Simulation summary

C$_{4}$H$_{13}$N$_{3}$NiO$_{6}$V$_{2}$ (P-1)
functional: r2SCAN+rVV10
Pugh's ratio B/G: 1.89
longitudinal wave velocity: 3.86 km/s
transverse elastic wave velocity v$_{t}$: 2.15 km/s
Debye sound velocity v$_{D}$: 2.39 km/s
θ$_{D}$: 338 K
κ$_{ph}$,min: 1.0 W/(m K)

CaAg$_{2}$In intermetallic (P6$_{3}$/mmc), (10-10) surface, slab thickness = 12.3 Å
functional: r2SCAN
vacuum work function: 3.28 eV

barium cobalt gold nitride (Ba$_{2}$CoAuN) (P4/mmm), (001) biaxial strain, ε = -0.5%
functional: PET-OMat-S (machine-learned potential)
V/N: 23.9 Å3/atom

V$_{3}$GeC (Cmcm)
functional: r2SCAN
SC gap: 0.18 meV
relative spread of SC gap values: 63 %
London penetration depth λ$_{L}$: 77 nm
superconducting coherence length: 230 nm
electronic heat capacity coefficient renormalised by electron-phonon coupling: 9.3 mJ/(K² mol of formula units)
density of states at the Fermi level for both spins: 0.54 per eV per atom

Zr$_{5}$Se$_{8}$Te$_{2}$ (P3m1), -3% biaxial (0001) strain at constant perpendicular cell length
functional: r2SCAN+rVV10
electronic DOS in a window of about ±0.4 eV centered on the Fermi energy: 0.198 states/eV per atom
E$_{strain}$: 20.66 meV atom⁻¹
mean biaxial stress (tension positive): -4.096 GPa

Tl$_{3}$SCl (C2/m)
functional: r2SCAN+rVV10 shifted to the HSE06 gap
n(0): 2.90
electronic contribution to the dielectric constant: 8.43
refractive index at 589 nm: 3.46
optical birefringence (λ → ∞): 0.282
refractive-index anisotropy at 589 nm: 0.484
direct-transition absorption onset at α = 1 × 10⁴ cm⁻¹: 1.57 eV

Bi$_{2}$Sb$_{4}$O$_{8}$Te (P-1)
functional: MACE-MPA-0 (machine-learned potential)
E$_{f}$: -1.28 eV atom⁻¹

CS$_{14}$ (R-3m)
functional: r2SCAN+rVV10
ΔE$_{hull}$: 65 meV atom⁻¹
cohesive energy: 3.32 eV atom⁻¹
volumetric mass density: 2.01 g cm⁻³

strontium rhodium fluoride (SrRhF$_{6}$) (R-3m), (11-20) surface, slab thickness = 10.8 Å
functional: r2SCAN
remark: doubtful: the smearing may have much effect on the result
largest local spin magnetic moment μ$_{spin}$: 0.666 μ_B

AlSbO4 (Cmmm), 121Sb Mössbauer spectrum
functional: r2SCAN
Sb isomer shift relative to InSb: 8.43 mm/s
quadrupole coupling eQV_zz at the Sb site: 4.61 mm/s
electric field gradient V$_{zz}$ at Sb: -10.5 ×10²¹ V/m²
asymmetry parameter of the electric field gradient at Sb: 0.74

calcium tantalum vanadium oxide (Ca$_{2}$TaVO$_{6}$) (P2$_{1}$/c)
functional: r2SCAN+U
DOS effective mass m$_{d}$* of the conduction band: 2.5 m_e
CB effective density of states at room temperature: 1e+20 per cm³
E(next same-spin CB) − E(lowest CB): 0.07 eV
hole eff. mass: 9.9 m_e
hole DOS effective mass: 13 m_e
effective valence band density of states (300 K): 1.1e+21 per cm³

HfZrMnFe (F-43m)
functional: r2SCAN
unscreened plasma frequency: 5.21 eV
rms electron group velocity at E$_{F}$: 4.18 ×10⁵ m/s
ρ$_{0λ}$ product: 8.27 ×10⁻¹⁶ Ω m²
charge-current spin polarization P$_{j}$: 19 %

barium tin tetrafluoride (R-3m, #166)
functional: r2SCAN
ΔE$_{hull}$: 128 meV atom⁻¹
cohesive energy: 4.68 eV atom⁻¹
volumetric mass density: 5.08 g cm⁻³
ΔH$_{f}$ (incl. SOC): -3.204 eV atom⁻¹
observed: BaSnF4 (tetragonal, P4/nmm): density 5.15 g/cm³ (X-ray density)

barium hafnium vanadium oxide (BaHfV$_{2}$O$_{8}$) (P-3m1), n-type carriers
functional: r2SCAN + SOC
thermoelectric power at 600 K and a carrier density of 1e+18 cm⁻³: -681 uV/K
thermoelectric power at 600 K and a carrier density of 1e+19 cm⁻³: -484 uV/K
thermoelectric power at 600 K and a carrier density of 1e+20 cm⁻³: -292 uV/K
thermoelectric power at 600 K and a carrier density of 1e+21 cm⁻³: -131 uV/K

strontium zinc fluoride (SrZn$_{2}$F$_{6}$) (P-31m), +2% strain applied along the [1-100] axis
functional: PBEsol
remark: without LO-TO splitting
highest optical phonon frequency at Γ: 436 cm⁻¹

titanium indium nitride (Ti$_{2}$InN) (R3m), O-for-N substitution (O$_\text{N}$), 1 out of 7
functional: PBEsol+DMFT
largest persistent d-electron local moment in the paramagnet: 0.137 μ_B
maximum short-time (τ = 0) d-shell moment: 1.580 μ_B